First-principles data

Q: What does HISS give for PbSe2 (P4_2/mnm, #136)?
A: The unit cell volume (6 atoms) is 179.9 Å³.

Q: What does GGA-PBEsol give for Mg2Pb2SnS5 (R3m, #160)?
A: The unit cell volume (hexagonal axes, Z = 3) is 661.5 Å³ and the volume per atom is 22.05 Å³.

Task: estimate the HSE result for La6MoSe12 (R-3).
Answer: unit cell volume (hexagonal axes, Z = 3) 1696 Å³

Task: estimate the PBE+U result for Ba2CaMn3O6 (Fmmm, #69).
Answer: unit cell volume 1580 Å³ and number of formula units Z 8

Task: estimate the GGA-PBE result for FeAl (Pm-3m).
Answer: unit cell volume 23.79 Å³ and number of formula units Z 1

Task: estimate the GGA-PBEsol result for Hf2O (P-3m1, #164).
Answer: unit cell volume (Z = 1) 44.77 Å³

Q: What does r²SCAN give for BaGaSn (P63/mmc)?
A: The unit cell volume (12 atoms) is 383.2 Å³ and the volume per atom is 31.93 Å³.

Q: What does mBEEF give for HfRuCoGa (F-43m, #216)?
A: The unit cell volume is 223.9 Å³ and the number of formula units Z is 4.

Q: What does GGA-PBEsol give for Mg4SeTe3 (Pm, #6)?
A: The unit cell volume is 251.3 Å³, the number of formula units Z is 1 and the volume per atom is 31.41 Å³.

Task: estimate the r²SCAN result for ordered RhCd0.5Hg1.5 (Cmmm, #65).
Answer: unit cell volume 215.7 Å³ and number of atoms in the cell 12

Task: estimate the SCAN+rVV10 result for AgAlO2 (I-42d, #122).
Answer: unit cell volume 200.1 Å³ and number of formula units Z 4

Q: What does GGA-PBEsol give for Y2CuO4 (Cmce)?
A: The unit cell volume (Z = 4) is 343.0 Å³.

Q: What does HSE give for Cu4Mg2SiGeS8 (Amm2, #38)?
A: The unit cell volume is 611.8 Å³ and the number of atoms in the cell is 32.

Q: What does r²SCAN+rVV10 give for Sc3PS2I2 (Immm, #71)?
A: The unit cell volume (Z = 2) is 420.5 Å³ and the volume per atom is 26.28 Å³.

Q: What does optPBE-vdW give for Ba2IrCu (R3m, #160)?
A: The unit cell volume (hexagonal axes) is 422.9 Å³ and the number of formula units Z is 3.

Task: estimate the LDA result for chalcopyrite MgGeP2.
Answer: unit cell volume (Z = 4) 343.7 Å³